Simulation summary

Au1 Cr1 O2 (P6_3/mmc, No. 194) by DFT (r2SCAN) (remark: not the ground state) -> total magnetic moment 3.0 μB per formula unit
As8 Mg3 Zn9 (I2_12_12_1, No. 24) by r2SCAN+rVV10 -> magnetic moment 0.00 μB/formula unit
Sr3GeN3 (R-3) by r2SCAN+rVV10 -> magnetic moment 0.00 μB per formula unit
Cs1 Lu1 O2 (P6_3/mmc, No. 194) by r2SCANh -> total magnetic moment per formula unit 0.00 μB
zircon-type NbBO4 by DFT (r2SCAN) -> magnetic moment 0.00 μB per formula unit
Cr2 Rh3 Zn1 (P4/mmm, No. 123) by DFT-PBEsol (remark: another spin order may be lower) -> total magnetic moment 5.25 μB/formula unit
Fe1 Mg1 Pt2 (P4/mmm, No. 123) by r2SCAN+rVV10 (remark: other calculations of this phase find no net moment) -> magnetic moment 3.71 μB per formula unit
Er1 P2 Ti2 Zr1 (I4mm, No. 107) by HSE12s (remark: another spin order may be lower) -> net moment per formula unit 4.44 μB
Br2 Nb1 O2 (P-1, No. 2) by r2SCAN+rVV10 -> magnetic moment per formula unit 0.00 μB
Ag3 Au3 Co1 In5 (P3m1, No. 156) by hybrid DFT (HSE06) (remark: another spin order may be lower) -> net magnetic moment 2.59 μB per formula unit
La1 N5 Zr3 (Cm, No. 8) by DFT (r2SCAN) -> total spin moment 0.00 μB per formula unit
Hf6 N1 Zr3 (Cmc2_1, No. 36) by DFT (r2SCAN) -> net magnetic moment 0.00 μB per formula unit
Br6 Si1 Tl2 (Fm-3m, No. 225) by DFT-PBE -> net magnetic moment 0.00 μB/formula unit
beta-domeykite (Cu3As) (P6_3cm, No. 185) by DFT (r2SCAN) -> total spin moment per formula unit 0.00 μB
Cr3 Ge1 In1 Ru2 (P4/nmm, No. 129) by DFT (r2SCAN) (remark: the magnetic order is undecided) -> total magnetic moment 0.00 μB per formula unit
Al1 Nb2 Sn3 Zr3 (P6_3/mcm, No. 193) by DFT (r2SCAN) -> total magnetic moment 0.00 μB per formula unit